compound & space group & lab value & functional & result \\
\hline
K2TlMoF6 & P21/c & - & HSE & largest sphere-integrated Mo moment magnitude 1.75 Bohr magnetons \\
lithium lanthanum cerium fluoride Li$_2$LaCeF$_8$ & I$\bar{4}$ & - & HSE & largest sphere-integrated Ce moment magnitude 0.94 Bohr magnetons \\
spinel manganese ferrite & Fd$\bar{3}$m & ordered moment 3.78 μB (spinel, for Fe, 300 K, octahedral B-site average, about 90% Fe, rest Mn, neutron diffraction), ordered moment 4.6 μB (spinel, for Mn, 4.2 K, tetrahedral A site, neutron diffraction) & HSE & largest sphere-integrated Fe moment magnitude 4.04 Bohr magnetons; largest sphere-integrated Mn moment magnitude 3.96 Bohr magnetons; largest sphere-integrated O moment magnitude 0.26 Bohr magnetons \\
silver manganese gold chloride Ag$_2$MnAuCl$_6$ & P1 & - & HSE & largest sphere-integrated Mn moment magnitude 4.30 Bohr magnetons; largest sphere-integrated Ag moment magnitude 0.21 Bohr magnetons \\
barium gold fluoride BaAuF$_4$ & I4/mcm & - & HSE & largest sphere-integrated Au moment magnitude 0.61 Bohr magnetons \\
monoclinic Na4NiRuO6 & C2 & - & HSE & largest sphere-integrated Ru moment magnitude 1.62 Bohr magnetons; largest sphere-integrated Ni moment magnitude 1.04 Bohr magnetons; largest sphere-integrated O moment magnitude 0.23 Bohr magnetons \\
potassium titanium chloride KTiCl$_3$ & P1 & - & HSE & largest sphere-integrated Ti moment magnitude 1.51 Bohr magnetons \\
radium strontium cobalt oxide RaSr$_3$Co$_4$O$_{12}$ & P1 & - & HSE & largest sphere-integrated Co moment magnitude 0.96 Bohr magnetons \\